Computed values

Pd8Al2S (space group C2/m)
functional: r²SCAN
plasma frequency: 3.53 eV
rms Fermi velocity: 4.35 ×10⁵ m/s
resistivity times mean free path: 18.7 ×10⁻¹⁶ Ω m²
lowest plasma frequency: 2.68 eV
highest plasma frequency: 4.50 eV
resistivity times mean free path along best axis: 12.5 ×10⁻¹⁶ Ω m²

stannite-type Cu2CdSiTe4, missing Te atom, optimal growth conditions for forming the defect
functional: r2SCAN+rVV10 with HSE06 band edges
formation energy with Fermi level at valence band top (charge 0): 2.41 eV
formation energy with Fermi level at valence band top (charge -1): 3.06 eV
formation energy with Fermi level at valence band top (charge -2): 4.15 eV

tin triphosphide (space group #25), same cell size and shape as SnAs3
functional: PBEsol+D3(BJ)
calculated band gap: 0.0 eV

PdV2Se6 (space group #12)
functional: r2SCAN+rVV10
states at the Fermi level per eV per atom of its element (Pd 4d): 0.15
states at the Fermi level per eV per atom of its element (V 3d): 0.57
states at the Fermi level per eV per atom of its element (Se 4p): 0.13

La8Ag2Sn (space group C2/m)
functional: r²SCAN
shear modulus: 14.9 GPa
Young's modulus: 39.5 GPa
Poisson ratio: 0.33
density: 6.79 g/cm³
hydrostatic bulk modulus: 37.0 GPa
universal anisotropy index: 0.48

magnesium antimonate (001) [P42/mnm]/silver gallium telluride (101) [I-42d]
functional: r2SCAN+rVV10
work of separation: 1.42 J/m²
shortest distance across: 1.86 Å
interface dipole: 1.42 eV

ordered Mg0.75Hg0.25Se (space group #31)
functional: r2SCAN+rVV10
energy of formation: -1.1 eV per atom

beta-Ga2O3 (space group C2/m), C on O's site next to Hf on Ga's site
functional: HSE06
remark: C_O–Hf_Ga(+5) may not be converged; the host may rearrange around C_O–Hf_Ga(+5); shallow levels aren't counted
highest stable charge: 5 e

RhSbS4 (space group #12)
functional: r2SCAN+rVV10
elastic constant (C46): -8.4 GPa

C2H5NaO6P2Zn (space group #14)
functional: r2SCAN + SOC
valence spin splitting: 0.00 meV
valence spin splitting coefficient α: 0.00 eV Å
conduction spin splitting: 0.00 meV
conduction spin splitting coefficient α: 0.00 eV Å

Ti5Ru4Au (space group P4/mmm)
functional: r²SCAN
bulk modulus: 207 GPa

rubidium dichromate (space group #15)
functional: r²SCAN
bulk over shear modulus: 2.18
longitudinal sound speed: 3.12 km/s
transverse sound speed: 1.66 km/s
mean sound speed: 1.86 km/s
Debye temperature: 212 K
minimum lattice thermal conductivity: 0.53 W/(m K)

hafnium selenite (space group #14)
functional: r²SCAN
shear modulus: 23.2 GPa
Young's modulus: 58.8 GPa
Poisson ratio: 0.26
density: 5.08 g/cm³
hydrostatic bulk modulus: 31.5 GPa
universal anisotropy index: 5.6

K2PdVSe4 (space group #70)
functional: r2SCAN+rVV10
states at the Fermi level: 0.54 per eV per atom

Zr4TaAl3 (space group #140), (321) face
functional: r²SCAN
surface energy: 1.9 J/m²

YSi3N5 (space group #19)
functional: r²SCAN
remark: signs depend on the cell's orientation
piezoelectric stress coefficient (e14): 1.16 C/m²
piezoelectric stress coefficient (e25): 0.66 C/m²
piezoelectric stress coefficient (e36): 0.32 C/m²

LaPt2InSi (space group #129)
functional: r²SCAN
elastic constant (C11): 171 GPa
elastic constant (C12): 94.6 GPa
elastic constant (C13): 117 GPa
elastic constant (C33): 164 GPa
elastic constant (C44): 51.2 GPa
elastic constant (C66): 25.6 GPa

HoZnIn (space group P63/mmc)
functional: r²SCAN
states at the Fermi level per eV per atom of its element (Ho 5d): 1.20
states at the Fermi level per eV per atom of its element (Zn 3d): 0.020
states at the Fermi level per eV per atom of its element (In 5s): 0.008
states at the Fermi level per eV per atom of its element (In 5p): 0.38

InAlWO6 (space group #163), T/K = 300
functional: r²SCAN
median free path (heat carriers): 48 nm
median speed (heat carriers): 3.0 km/s
median lifetime (heat carriers): 12 ps

zinc metaborate (space group #66)
functional: HSE06
volume: 8 Å³ per atom

Sr2Li2CoO2S2 (space group #139)
functional: PBEsol
transverse speed of sound in a polycrystal: 3.325 km/s
elastic Debye temperature: 441.6 K

Co8Pd (space group I4/mmm)
functional: r²SCAN
nearest neighbours (Co–Co): 2.43 Å
nearest neighbours (Co–Pd): 2.56 Å

β-silicon nitride, Sb_i diffusion, +1 charge state
functional: r²SCAN
migration barrier (along [0 0 1]): 0.09 eV

K4MnBr6 (space group #167), neutral missing Mn atom, 44-atom supercell, referenced to the pure elements
functional: r2SCAN+rVV10
remark: doubtful: it includes the strain energy of another functional's geometry
defect formation energy: 4.3 eV

Pr2Br5 (space group #11)
functional: r2SCAN+rVV10
remark: 4f levels left out
energy above hull: 0.0 meV/atom
density: 5.19 g/cm³
net moment without 4f moments: 0.00 μB per formula unit

NaMgScWO6 (space group #4)
functional: r²SCAN
net moment: 0.0 μB per atom

TiCoIrAl (space group #93), same cell size and shape as TiCoNiAl
functional: PBEsol+SOC
net moment: 0.2 μB per atom

FeGaF6 (space group #148)
functional: r2SCAN+U and HSE06
electronic permittivity: 2.35
ionic permittivity: 4.83
refractive index: 1.53
birefringence: 0.015
reflectance below the gap: 0.044
electronic polarisability: 7.14 Å³ per formula unit

copper(II) selenide (space group #216)
functional: r²SCAN
interband ε2 (0.5 eV): 12
interband ε2 (0.75 eV): 23
interband ε2 (1 eV): 6.9
interband ε2 (1.25 eV): 3.3
interband ε2 (1.5 eV): 1.7
interband ε2 (2 eV): 0.84

TiV3(PO4)6 (space group R3)
functional: r2SCAN+U
density: 2.94 g/cm³

CaMg4S5 (space group #12)
functional: r²SCAN
vibrational free energy (50 K): 41 meV/atom
vibrational free energy (100 K): 39 meV/atom
vibrational free energy (200 K): 27 meV/atom
vibrational free energy (298 K): 5 meV/atom
vibrational free energy (600 K): -105 meV/atom
vibrational free energy (1000 K): -310 meV/atom

palladium ditelluride (space group #164)
functional: r2SCAN+rVV10
exfoliation energy: 39.2 meV/Å²
exfoliation energy without the dispersion term: 18.5 meV/Å²